Computed values

Calculations on AgSrSeF (001) (P4/nmm) (terminated by half a plane of Ag, with Se beneath) with r2SCAN yield a surface energy of 0.84 J/m².

Calculations on alpha-cadmium uranate with r2SCAN yield a density of 9.12 g/cm³ and a cohesive energy of 5.62 eV/atom.